Calculated properties

Compound, Space group, System, Theory, Static dielectric constant
Ba2HgO2Cl2, C2/m, -, HSEsol, 10.4
Na2CsNbO4, I-42m, lattice parameters set to Na2TlNbO4 values, r2SCAN+D3(BJ), 6.0
Ga2Al3P3As2, R3m, biaxially strained by -0.5% in the (0001) plane, PBEsol, 11.9
SrCa2CoF8, P2/m, -, r2SCAN+U and HSE06, 14.7